Computed values

Task: estimate the r2SCAN+rVV10 result for Ca1 Ga2 Sb2 (R-3m).
Answer: ⟨q_Bader⟩(Ca) 1.41 e, ⟨q_Bader⟩(Ga) 0.31 e and ⟨q_Bader⟩(Sb) -1.02 e